compound  space group  theory  smallest principal value of the conduction-band effective mass tensor [m_0]  heaviest principal electron mass [m_0]  splitting between the lowest and next conduction bands at the conduction band minimum [eV]  minimum energy separation to the next conduction band for states near the CBM [eV]  magnitude of the exchange splitting of the conduction band edge [eV]  hole effective mass in the lightest direction [m_0]
orthorhombic ordered Sb2Te0.5S2.5  Pmn2_1  r²SCAN+D4  0.19  8.88  0.02  0.00  0.00  0.60